According to HSEsol, BaMnOsO6 [#149] (-1.5% biaxial strain in the (0001) plane) has a calculated Eg of 0.00 eV. At the r2SCAN level, TaNb2VN [#123] shows a ratio of absorption cross-section to particle volume for a small sphere suspended in water at wavelengths of 400 to 700 nm of 12 μm²/μm³ and a ratio of absorption cross-section to particle volume for a small sphere suspended in water at wavelengths of 700 to 1350 nm of 4.1 μm²/μm³. According to r2SCAN+U, NaLaTaVO6 [Pc] has a calculated min. direct gap of 1.05 eV. At the DD-RSH-CAM level, Sr3OSe2 [#164] (on the lattice of Sr3OS2) shows a calculated smallest valence-to-conduction band gap at the same k-point of 3.981 eV. In experiments on CuAlTe2 (I-42d), the band gap is 2.06 eV (chalcopyrite, 300 K). According to HSE06, chalcopyrite copper aluminum ditelluride has a calculated widest gap in the density of states around EF of 2.246 eV and a calculated energy gap between occupied and unoccupied states of 2.246 eV. At the r2SCAN level, RbHgScF6 [#149] (+2.4% uniaxial strain along [11-20]) shows a lowest q = 0 optical phonon frequency ν_opt (minus sign if imaginary) of 43.17 cm-1, an ε∞ (isotropic average) of 2.146 and a zero-frequency electronic refractive index (directional average) of 1.465. At the r2SCAN level, V2WIr5 [#55] shows a DOS at the Fermi level (SOC included) of 0.60 per eV per atom and a cohesive energy per atom with spin-orbit coupling (SOC) of 6.54 eV atom⁻¹. At the r2SCAN level, L12 PtCu3 shows a reflectance at a wavelength of 450 nm of 57 %, a reflectance at a wavelength of 550 nm of 62 %, a reflectance at a wavelength of 633 nm of 65 % and a reflectance at a wavelength of 650 nm of 65 %. According to r2SCAN, KOH·H2O [#14] has an E above hull of 0.0 meV atom⁻¹, an atomisation energy per atom of 3.56 eV atom⁻¹ and a density of 2.00 g/cm^3. At the r2SCAN+rVV10 level, Rb4Ag2SbP [Amm2] shows a shear modulus μ of 8.5 GPa, a Young's modulus E of 22.3 GPa, a Poisson ratio of 0.32, a density of 4.37 g/cm^3, a K of 20.3 GPa and a universal elastic anisotropy index of 2.8. In the lab, ZrNi5 (AuBe5 type, F-43m) shows a band gap of 0 eV (a metal, no gap). At the r2SCAN level, ZrNi5 [Cmmm] shows a calculated Eg of 0.00 eV. At the r2SCAN level, La3PtZn3 [#44] shows a number of electrons in occupied 3d states per Zn atom of 9.9 and a DOS-weighted average of E − EF over occupied Zn 3d states of -7.34 eV. According to HSE06, Sc2O2S [P63/mmc] has a calculated Eg of 3.20 eV. According to r2SCAN+rVV10, EuDyCuS3 [#62] has a shear modulus μ of 39 GPa and a Young's modulus E of 97 GPa. According to r2SCAN with HSE06 band edges, a sulfur-on-nitrogen substitution (S_{N}) in Sr2TaN3 [#15] (site 8f at 0.17 0.34 0.37) has a zero-phonon line for hole capture in charge state 0 of 2.50 eV, a lattice relaxation energy for hole capture by the 0 charge state of 0.81 eV, a mean phonon energy ħω for hole capture at q = 0 of 48 meV, a HR factor S, lower limit (h⁺ capture, charge state 0) of 16.8 and an emission maximum assuming radiative hole capture by a center of charge 0 of 1.69 eV. At the r2SCAN level, W3Mn8Al [#156] shows a highest spin moment in any atom-centred sphere of 2.62 μB. At the r2SCAN level, a LiGaSiO4(210) slab [#33] (top layer O, then GaO, from the bulk band edges) shows a CBM depth below vacuum of 2.55 eV. At the r2SCAN+U+rVV10 level, CsCo2InCl8 [R-3] shows a magnitude of the Co quadrupole coupling constant of 9.27 MHz, a highest ν_NQR(Co) of 1.99 MHz, an EFG Vzz (In) of -0.26 ×10²¹ V/m², an In quadrupolar asymmetry parameter ηQ of 0.00, a magnitude of the In quadrupole coupling constant of 4.91 MHz and a highest ν_NQR(In) of 0.819 MHz. At the r2SCAN level, β-dicalcium silicate [#14] shows a Fröhlich α for holes of 12 and an electron Fröhlich coupling constant of 2.6. According to LDA, Zr3Nb3Ir2 [#25] (+3.38% shear strain between [100] and [001]) has a N(E) within ~0.2 eV of EF of 0.847 states/eV per atom. According to r2SCAN+U, iron chromite [#141] has a me* of 0.96 m0. According to r2SCANh, Zn3Ti4Mo3O20 [#13] has a static dielectric constant ε0 of 36.7. At the r2SCAN level, LiZn5Sn5VN12 [Pc] shows a density of 6.06 g/cm^3, an energy relative to competing phases of 16 meV atom⁻¹ and an atomisation energy per atom of 3.85 eV atom⁻¹. At the r2SCAN level, pentavanadium trisilicide [#62] (remark: the magnetic order is undecided) shows a net magnetic moment μ of 0.11 Bohr magnetons per atom.